When Al4SbBi3 [#215] is calculated with DFT-r2SCAN, the volume of the unit cell (Z = 1) is 252.1 Å³ and the volume per atom is 31.51 Å³.
When Cs2SnHgI6 [#148] is calculated with PET-OMAD-S (machine-learned potential), the volume of the conventional unit cell (hexagonal axes, Z = 3) is 1291 Å³ and the volume per atom is 43.04 Å³.
When Th2AuSi3 [#44] is calculated with r2SCAN+rVV10, the unit cell volume (12 atoms) is 254.0 Å³ and the volume per atom is 21.17 Å³.
We ran DFT (LDA) on NaI [Fm-3m] and found that its cell volume V is 244.1 Å³ and its number of formula units Z is 4.
We ran DFT-PBE on TaTe4 [P4/mcc] and found that its conventional cell volume is 302.5 Å³ and its number of atoms in the cell is 10.
When YAlO3 [#167] is calculated with DFT-r2SCAN, the unit-cell volume (hexagonal axes, Z = 6) is 302.9 Å³.
We ran r2SCAN+rVV10 on SrPb(OH)4 [#3] and found that its conventional cell volume (Z = 1) is 120.3 Å³ and its volume per atom is 12.03 Å³.
We ran DFT-PBEsol on In2AlP2Sb [#164] and found that its cell volume V is 126.5 Å³, its number of atoms in the cell is 6 and its volume per atom is 21.09 Å³.
We ran MACE-MPA-0 (machine-learned potential) on MgZn2Se3 [#156] and found that its conventional cell volume is 149.3 Å³, its number of atoms in the cell is 6 and its volume per atom is 24.89 Å³.
When BaMg2Al3 [#191] is calculated with DFT-PBEsol, the unit-cell volume (Z = 1) is 139.8 Å³ and the volume per atom is 23.30 Å³.
We ran DFT-r2SCAN on cubic RhSi [#198] and found that its unit-cell volume (8 atoms) is 102.6 Å³ and its volume per atom is 12.83 Å³.
We ran r2SCAN+rVV10 on C12H24N3O12Tb [R3] and found that its unit-cell volume (hexagonal axes, Z = 3) is 1304 Å³.